| formula | space group | functional | result |
|---|---|---|---|
| ZnAs2 | P21/c | r2SCAN+rVV10 | volume of the unit cell (24 atoms) 550.3 Å³ |
| AlCu | P-6m2 | r²SCAN | volume of the unit cell 26.48 Å³; number of formula units Z 1 |
| Zn₄ScBa | Pmmm | LDA | volume of the unit cell 119.3 Å³; number of atoms in the cell 6 |
| Ti₂LuCsO₆ | Amm2 | PBEsol+U | volume of the unit cell (Z = 2) 249.0 Å³; volume per atom 12.45 Å³ |
| Rb2NaInF6 | I4/m | SevenNet-l3i5 (machine-learned potential) | volume of the unit cell (Z = 2) 347.2 Å³ |
| L12 Pt₃Cr | Pm3̄m | r²SCAN | volume of the unit cell (4 atoms) 59.28 Å³ |
| Sr2InSi | Amm2 | revTPSS | volume of the unit cell 253.2 Å³; number of atoms in the cell 8 |
| Ca₄H₅F₃ | P4̄3m | r²SCAN | volume of the unit cell 160.3 Å³; number of formula units Z 1 |
| Cd₅ZnNi₄Pd₂ | I4/mmm | HSE12s | volume of the unit cell 362.2 Å³; number of formula units Z 2; volume per atom 15.09 Å³ |
| TcVLa₂O₆ | P2₁/c | r²SCAN | volume of the unit cell (Z = 2) 249.6 Å³ |
| LiLuO2 | I41/amd | PBEsol | volume of the unit cell 183.6 Å³; number of atoms in the cell 16 |
| CaAgSb | F-43m | PET-OMat-S (machine-learned potential) | volume of the unit cell 320.7 Å³; number of atoms in the cell 12 |
| Ta2V2CN | P-3m1 | vdW-DF3-opt1 | volume of the unit cell 72.54 Å³; number of atoms in the cell 6 |
| Hg₃S₂Te | P3m1 | LDA | volume of the unit cell (Z = 1) 165.6 Å³; volume per atom 27.60 Å³ |
| full-Heusler SnFe₂Ti | - | SevenNet-l3i5 (machine-learned potential) | volume of the unit cell 220.2 Å³; number of atoms in the cell 16 |
| Ta₄Mg₉Li₁₀O₂₄ | P1 | r²SCAN | volume of the unit cell (Z = 1) 444.1 Å³ |